First-principles data

With DFT (r2SCAN), we obtain for SrRh$_{2}$(SeO$_{3}$)$_{4}$ [P2/m] an energy above the convex hull of 0.0 meV atom⁻¹, an energy of cohesion of 4.16 eV per atom and a mass density of 5.01 g cm⁻³.

With DFT (r2SCAN), we obtain for RhGeS [P2$_{1}$] an energy above the convex hull of 16 meV atom⁻¹, an energy of cohesion of 4.68 eV per atom and a mass density of 6.99 g cm⁻³.

With DFT (r2SCAN), we obtain for Rb$_{2}$Zn$_{2}$TeO$_{6}$ [C2/m] an energy above the convex hull of 25 meV atom⁻¹, an energy of cohesion of 3.70 eV per atom, a mass density of 5.34 g cm⁻³ and a formation energy with SOC of -1.530 eV per atom.

Calculations on monoclinic RbH$_{2}$PO$_{4}$ [P2$_{1}$/m] with DFT (r2SCAN) yield an energy above the convex hull of 12 meV atom⁻¹, an energy of cohesion of 4.47 eV per atom and a mass density of 2.89 g cm⁻³. When RbH2PO4 (I-42d) is measured, the density is 2.805 g/cm³ (single crystal).

Calculations on monoclinic Cs2Ac2US6 [C2/m, monoclinic] with r2SCAN+rVV10 yield an energy above the convex hull of 59 meV atom⁻¹, an energy of cohesion of 5.12 eV per atom, a mass density of 4.87 g cm⁻³ and a formation energy with SOC of -2.056 eV per atom.

Calculations on indium gallium antimonide (InGa$_{4}$Sb$_{5}$) [R3m] with r2SCAN+rVV10 yield an energy above the convex hull of 15 meV atom⁻¹, an energy of cohesion of 3.07 eV per atom, a mass density of 5.61 g cm⁻³ and a formation energy with SOC of -0.191 eV per atom.

With r2SCAN+U, we obtain for potassium scandium plutonium chloride (KScPuCl$_{6}$) [P$\bar{3}$1c] an energy above the convex hull of 18 meV atom⁻¹ and a mass density of 3.20 g cm⁻³.

With r2SCAN+rVV10, we obtain for silver scandium tin selenide (AgScSnSe$_{3}$) [Pnma] an energy above the convex hull of 87 meV atom⁻¹, an energy of cohesion of 4.09 eV per atom, a mass density of 5.73 g cm⁻³ and a formation energy with SOC of -0.931 eV per atom.

Calculations on Sr2MnMoO6 [I4/m] with r2SCAN+U yield an energy above the convex hull of 21 meV atom⁻¹ and a mass density of 5.67 g cm⁻³. Measurements on Sr2MnMoO6 ((NH4)3FeF6 type, Fm-3m) find a density of 5.516 g/cm³ (X-ray density).

Calculations on TlCd$_{2}$SbO$_{6}$ [R3] with DFT (r2SCAN) yield an energy above the convex hull of 17 meV atom⁻¹, an energy of cohesion of 3.66 eV per atom, a mass density of 8.19 g cm⁻³ and a formation energy with SOC of -1.265 eV per atom.

With DFT (r2SCAN), we obtain for sodium ruthenium oxide (Na$_{5}$RuO$_{5}$) [C2/m] an energy above the convex hull of 60 meV atom⁻¹, an energy of cohesion of 3.82 eV per atom and a mass density of 3.57 g cm⁻³.

With r2SCAN+rVV10, we obtain for tin technetium fluoride (SnTc$_{2}$F$_{8}$) [C2/m] an energy above the convex hull of 6 meV atom⁻¹, an energy of cohesion of 4.48 eV per atom, a mass density of 4.91 g cm⁻³ and a formation energy with SOC of -2.310 eV per atom.

Calculations on iron iridium bromide (Fe$_{2}$IrBr$_{8}$) [Cm] with r2SCAN+U+rVV10 yield an energy above the convex hull of 98 meV atom⁻¹, a mass density of 4.91 g cm⁻³ and a formation energy with SOC of -0.508 eV per atom.

Calculations on Mn$_{3}$O$_{4}$F$_{2}$ [P1] with r2SCAN+U yield an energy above the convex hull of 42 meV atom⁻¹ and a mass density of 4.70 g cm⁻³.

With DFT (r2SCAN), we obtain for Ca$_{5}$As$_{2}$OS [Cmc2$_{1}$] an energy above the convex hull of 93 meV atom⁻¹, an energy of cohesion of 4.41 eV per atom and a mass density of 3.17 g cm⁻³.

Calculations on LiTl4I5 [R-3m] with r2SCAN+rVV10 yield an energy above the convex hull of 34 meV atom⁻¹, an energy of cohesion of 2.65 eV per atom, a mass density of 6.26 g cm⁻³ and a formation energy with SOC of -0.749 eV per atom.

Calculations on C8H10MnN4O6 [P21/c] with r2SCAN+rVV10 yield an energy above the convex hull of 177 meV atom⁻¹, an energy of cohesion of 4.87 eV per atom and a mass density of 1.97 g cm⁻³.

With r2SCAN+U+rVV10, we obtain for francium manganese chloride (Fr$_{3}$Mn$_{2}$Cl$_{7}$) [I4/mmm] an energy above the convex hull of 6 meV atom⁻¹, a mass density of 4.72 g cm⁻³ and a formation energy with SOC of -1.993 eV per atom.

Calculations on monoclinic RaY2Si3O10 [P2_1/m, monoclinic] with DFT (r2SCAN) yield an energy above the convex hull of 0.0 meV atom⁻¹, an energy of cohesion of 6.68 eV per atom, a mass density of 4.88 g cm⁻³ and a formation energy with SOC of -3.427 eV per atom.

With r2SCAN+rVV10, we obtain for silver indium iodide (AgInI$_{4}$) [I$\bar{4}$] an energy above the convex hull of 0.0 meV atom⁻¹, an energy of cohesion of 2.44 eV per atom, a mass density of 5.05 g cm⁻³ and a formation energy with SOC of -0.490 eV per atom.

With DFT (r2SCAN), we obtain for tetragonal YOF [P4/nmm] an energy above the convex hull of 114 meV atom⁻¹, an energy of cohesion of 6.71 eV per atom and a mass density of 5.01 g cm⁻³. In experiments on YOF (rhombohedral, R-3m), the density is 5.23 g/cm³ (powder, X-ray density, X-ray diffraction).

Calculations on radium nickel osmium oxide (RaNiOsO$_{6}$) [P312] with r2SCAN+U yield an energy above the convex hull of 23 meV atom⁻¹, a mass density of 6.89 g cm⁻³ and a formation energy with SOC of -1.636 eV per atom.

With r2SCAN+rVV10, we obtain for C16H16 [P21/c] an energy above the convex hull of 90 meV atom⁻¹, an energy of cohesion of 5.09 eV per atom and a mass density of 1.32 g cm⁻³.

With r2SCAN+U, we obtain for CaCrO(AsO$_{4}$) [C2/c] an energy above the convex hull of 45 meV atom⁻¹ and a mass density of 4.31 g cm⁻³.